First-principles data

[r2SCAN] ZnPtSbO₆ [P-31c]: zz component of the Zn electric-field-gradient tensor in its principal axis system = 0.09 ×10²¹ V/m², η_Q(Zn) = 0.00, magnitude of the Zn quadrupole coupling constant = 0.265 MHz, highest pure quadrupole resonance frequency of zinc = 0.080 MHz, zz component of the Sb electric-field-gradient tensor in its principal axis system = 7.61 ×10²¹ V/m², η_Q(Sb) = 0.00
[r2SCAN] ScCuBi2 [P4/nmm]: zz component of the Sc electric-field-gradient tensor in its principal axis system = -0.94 ×10²¹ V/m², η_Q(Sc) = 0.00, magnitude of the Sc quadrupole coupling constant = 5.00 MHz, highest pure quadrupole resonance frequency of scandium = 1.07 MHz